Ra2LuSbO6 [Fm-3m] / DFT-r2SCAN / highest ν_NQR(O) 1.50 MHz
LiAcPt2In [I-4m2] / DFT-r2SCAN / highest ν_NQR(In) 10.8 MHz